DFT results

formula; space group; functional; volume of the conventional unit cell [Å³]; number of atoms in the cell
NiAs-type titanium monosulphide; -; SevenNet-l3i5 (machine-learned potential); 59.39; 4
Cs5Co2O7; Cmce; HSE06 hybrid DFT; 1352; 56